DFT results

Q: What does r²SCAN give for scandium aluminate (P2$_{1}$/m) (at 600 K)?
A: The lattice contribution to the thermal conductivity parallel to a is 11 W/m-K, the phonon thermal conductivity along b is 16 W/m-K and the lattice thermal conductivity along [001] is 12 W/m-K.

Task: estimate the r²SCAN + SOC result for holes in the valence band of monoclinic gallium(II) telluride (C2/m).
Answer: 600 K Seebeck coefficient when doped to 1e+18 carriers per cubic centimeter 565 μV K⁻¹, 600 K Seebeck coefficient when doped to 1e+19 carriers per cubic centimeter 368 μV K⁻¹, 600 K Seebeck coefficient when doped to 1e+20 carriers per cubic centimeter 179 μV K⁻¹ and 600 K Seebeck coefficient when doped to 1e+21 carriers per cubic centimeter 46 μV K⁻¹

Task: estimate the r²SCAN result for Ba$_{2}$CaAsO$_{6}$ (Fm$\bar{3}$m).
Answer: D(E$_{F}$) 0.52 per eV per atom

Q: What does HSE give for a (110) slab of barium strontium gold arsenide (BaSrAuAs) (F$\bar{4}$3m) (top layer BaSrAuAs, then BaSrAuAs, from the bulk band edges)?
A: The surface electron affinity χ is 2.33 eV.

Q: What does HSE give for Pb$_{3}$SnSSe$_{3}$ (Cm) (remark: without LO-TO splitting)?
A: The ω$_{max}$(Γ) is 184 cm⁻¹.

Task: estimate the r²SCAN+U result for FePO$_{4}$·2H$_{2}$O (P2$_{1}$/c).
Answer: maximum phonon wavenumber 3556 cm⁻¹, highest long-wavelength LO phonon frequency ω$_{LO}$ 3556 cm⁻¹, DOS-weighted average phonon frequency ω$_{av}$ 870 cm⁻¹, Debye temperature θ$_{D}$ from the average phonon frequency 1670 K, maximum phonon gap 1475 cm⁻¹ and zero-point vibrational energy 161.9 meV per atom

Q: What does r²SCAN give for SrPtIn (P21/m)?
A: The minimum platinum–indium bond distance d$_{min}$ is 2.78 Å and the minimum strontium–platinum bond distance d$_{min}$ is 2.96 Å.

Q: What does r²SCAN+rVV10 give for cesium rubidium gold antimonide (CsRb$_{2}$Au$_{3}$Sb$_{2}$) (R$\bar{3}$m) (remark: without LO-TO splitting)?
A: The ω$_{max}$(Γ) is 189 cm⁻¹.

Task: estimate the r²SCAN with HSE06 band edges result for the point defect Be$_{In}$ in c-indium(III) oxide (site 24d at 0.28 0 0.25, in the growth that favours it most).
Answer: energy of defect formation with the Fermi level at the gap centre 3.40 eV

Task: estimate the r²SCAN+rVV10 shifted to the HSE06 gap result for lead mercury indium iodide (PbHgIn$_{2}$I$_{4}$) (C2/m).
Answer: calculated absorption onset energy minus bandgap 0.51 eV, photon energy hν at the 10 per micron onset of direct absorption 2.40 eV, linear absorption coefficient (direct transitions, 589 nm) 1.9 per μm and photovoltaic efficiency limit of a 0.5 μm film from direct optical transitions 16.3 %

Q: What does MACE-MPA-0 (machine-learned potential) give for Pt4TiGa3Ge4 (P-43m)?
A: The lowest zone-center optical phonon frequency (negative if imaginary) is 66.10 cm⁻¹.

Task: estimate the r²SCAN+rVV10 result for potassium lutetium selenide (KLuSe$_{2}$) (R$\bar{3}$m).
Answer: basal-plane hole effective mass 0.46 m0 and hole effective mass along the c axis 3.1 m0

Task: estimate the r²SCAN result for Ca2Pd3Sb (R-3m).
Answer: EFG tensor eigenvalue V$_{zz}$ for Ca -0.61 ×10²¹ V/m², (V$_{xx}$ − V$_{yy}$)/V$_{zz}$ at the Ca site 0.00, unsigned quadrupole coupling constant (QCC) of Ca 0.601 MHz, highest-frequency Ca NQR line 0.129 MHz, EFG tensor eigenvalue V$_{zz}$ for Pd -7.24 ×10²¹ V/m² and (V$_{xx}$ − V$_{yy}$)/V$_{zz}$ at the Pd site 0.01

Task: estimate the r²SCAN result for the (110) surface of Ni7Ir (Fm-3m) (ending in half a plane of Ni over Ni3Ir).
Answer: outward displacement of the outermost Ni atoms relative to the slab centre -0.18 Å

Q: What does r²SCAN give for lutetium hafnium nitride (Lu$_{2}$Hf$_{2}$N$_{3}$) (C2/m)?
A: The net magnetization is 0.00 μ_B/atom.

Q: What does PET-MAD-S 1.6+D3(BJ) (machine-learned potential) give for C6H11NO2 (P-1) (+1.5% uniaxial strain along [010]) (remark: doubtful: a label or description may not fit the structure that was computed)?
A: The stress along the uniaxial loading direction (positive for tension) is 0.115 GPa.